According to HSE06, Rh₂NiNa₂S₆ [C2/m] has a calculated smallest direct band-gap energy Eg,dir of 1.56 eV and a calculated Eg^SOC of 1.38 eV. According to HSE06, SrN₆ [Fddd] has a calculated smallest direct band-gap energy Eg,dir of 5.00 eV, a calculated Eg^SOC of 5.00 eV, a crystallographic density Dx of 2.67 g/cm3 and an energy relative to the most stable decomposition products of 103 meV atom⁻¹. Experiment gives SrN6 (Fddd) a density of 2.73 g/cm³. At the HSE06 level, As₂TeSe₂ [C2/m] shows a calculated smallest direct band-gap energy Eg,dir of 1.13 eV. At the HSE06 level, BiNdBa₂O₆ [C2/m] (remark: 4f levels left out) shows a calculated smallest direct band-gap energy Eg,dir of 3.65 eV, a calculated Eg^SOC of 3.53 eV and a calculated lowest direct bandgap including spin-orbit interaction of 3.67 eV. At the HSE06 level, Fe₂TlCl₈ [C2/m] shows a calculated smallest direct band-gap energy Eg,dir of 1.14 eV and a calculated Eg^SOC of 1.09 eV. According to r²SCAN+rVV10, C₁₂H₁₄Br₂N₂O₄Zn [P1̄] has a calculated smallest direct band-gap energy Eg,dir of 3.29 eV. According to HSE06, Sr2AgMoO6 [P21/c] has a calculated smallest direct band-gap energy Eg,dir of 1.46 eV. According to r2SCAN, Ag2MgO2 [P41212] has a calculated smallest direct band-gap energy Eg,dir of 1.03 eV.